First-principles data

## K2LiAlBi2 (space group Ibam)
HSE06 results
calculated least direct gap: 1.24 eV
calculated band gap with spin-orbit coupling: 0.63 eV
calculated least direct gap with spin-orbit coupling: 0.63 eV

## I1 O4 Rb3 (space group Imm2)
HSE06 results
calculated least direct gap: 3.57 eV
calculated band gap with spin-orbit coupling: 3.56 eV
calculated least direct gap with spin-orbit coupling: 3.56 eV